Task: estimate the LDA result for SnCdO2 (P4mm) (remark: doubtful: it relaxed to a cell whose proportions differ from the given one's by over 8%).
Answer: unit cell volume 63.15 Å³ and number of atoms in the cell 4

Q: What does r²SCAN give for trigonal TiRh$_{3}$Te$_{6}$ (P-31c)?
A: The unit cell volume (Z = 2) is 479.2 Å³.

Task: estimate the r²SCAN+U result for rhombohedral SrFeSnP$_{3}$O$_{12}$ (R-3).
Answer: unit cell volume (hexagonal axes, 108 atoms) 1419 Å³

Task: estimate the HSE06 result for Mg3TaNb2Pt6 (Cmmm).
Answer: unit cell volume 377.4 Å³ and number of formula units Z 2

Q: What does rev-vdW-DF2 give for trigonal Mo$_{4}$STe$_{7}$ (P3m1)?
A: The unit cell volume is 291.4 Å³, the number of formula units Z is 1 and the volume per atom is 24.28 Å³.

Task: estimate the r²SCAN result for tetragonal ZnCaSi$_{2}$N$_{4}$ (I-4).
Answer: unit cell volume 179.5 Å³ and number of formula units Z 2

Task: estimate the GGA-PBE result for tetragonal AlAgRuTi (I-4m2).
Answer: unit cell volume 123.5 Å³, number of formula units Z 2 and volume per atom 15.43 Å³

Q: What does r²SCAN give for monoclinic Cu$_{3}$Ba$_{2}$NaS$_{5}$ (C2/m)?
A: The unit cell volume (44 atoms) is 947.8 Å³.